DFT results

| Formula | Symmetry | Method | Result |
|---|---|---|---|
| Cr2 Pt6 V1 W3 | C2/m | PET-OMat-S (machine-learned potential) | cell volume (Z = 2) 357.8 Å³ |
| Cr1 Ir1 Mn2 | P4/mmm | r2SCAN | cell volume 56.04 Å³; number of formula units Z 1; volume per atom 14.01 Å³ |
| Mo2 Ti1 V5 | I4/mmm | r2SCAN+rVV10 | cell volume (Z = 2) 225.6 Å³; volume per atom 14.10 Å³ |
| Al3 Ga1 P4 | P-43m | PBEsol | cell volume (8 atoms) 163.1 Å³ |
| Ge1 Ni4 Si3 | R3 | PBE | cell volume (hexagonal axes) 287.8 Å³; number of formula units Z 3; volume per atom 11.99 Å³ |
| NaCa2Al4(CO3)4(OH)8Cl | P4/nmm | r2SCAN+rVV10 | cell volume (Z = 2) 810.4 Å³ |
| C3 Si2 Ti1 | P3m1 | MACE-MPA-0 (machine-learned potential) | cell volume 137.2 Å³; number of atoms in the cell 12 |
| Au1 K1 Na2 O2 | Pnnm | r2SCAN+rVV10 | cell volume (Z = 2) 209.5 Å³ |